## NaCd2OsO6 (space group P21/c)
r2SCAN results
net magnetic moment: 0.00 μB/atom

## Au4 Fe2 Pd3 (space group C2/m)
HSE06 results
net magnetic moment: 0.83 μB/atom

## Br1 Cl5 Cs2 Ir1 (space group I4mm)
r2SCAN+rVV10 results
net magnetic moment: 0.00 μB/atom

## Co1 Mn2 Ni9 (space group P4/mmm)
r2SCAN results
net magnetic moment: 1.29 μB/atom

## barium ferroniobate (Ba2FeNbO6) (space group Fm-3m)
r2SCANh results
net magnetic moment: 0.00 μB/atom

## Cr1 Cs1 Te2 (space group R3m), under 1 GPa pressure
MGGAC results
net magnetic moment: 0.75 μB/atom

## As1 Fe2 Ni9 (space group P4/mmm)
r2SCAN results
net magnetic moment: 0.98 μB/atom

## tetragonal inverse spinel magnesium orthostannate
r2SCAN results
net magnetic moment: 0.00 μB/atom